Simulation summary

1. C14H10O2N2Br2 [P-1, #2]: r²SCAN+rVV10 zz component of the O electric-field-gradient tensor in its principal axis system 13.8 ×10²¹ V/m², electric field gradient asymmetry η at the oxygen nucleus 0.51, unsigned quadrupole coupling constant (QCC) of O 8.53 MHz, highest nuclear quadrupole resonance frequency of oxygen 2.45 MHz, zz component of the N electric-field-gradient tensor in its principal axis system -8.55 ×10²¹ V/m², electric field gradient asymmetry η at the nitrogen nucleus 0.43
2. FeLa2Si [R3m, #160]: r²SCAN+rVV10 zz component of the Fe electric-field-gradient tensor in its principal axis system 2.84 ×10²¹ V/m², electric field gradient asymmetry η at the iron nucleus 0.00, zz component of the Si electric-field-gradient tensor in its principal axis system 1.96 ×10²¹ V/m², electric field gradient asymmetry η at the silicon nucleus 0.00
3. RuMnAs [P-62m, #189]: DFT-r2SCAN zz component of the Mn electric-field-gradient tensor in its principal axis system -2.52 ×10²¹ V/m², electric field gradient asymmetry η at the manganese nucleus 0.68, unsigned quadrupole coupling constant (QCC) of Mn 20.1 MHz, highest nuclear quadrupole resonance frequency of manganese 5.60 MHz, zz component of the Ru electric-field-gradient tensor in its principal axis system 0.52 ×10²¹ V/m², electric field gradient asymmetry η at the ruthenium nucleus 0.72
4. FeCa4O5 [C2/m, #12]: r²SCAN+U zz component of the Fe electric-field-gradient tensor in its principal axis system 14.2 ×10²¹ V/m², electric field gradient asymmetry η at the iron nucleus 0.08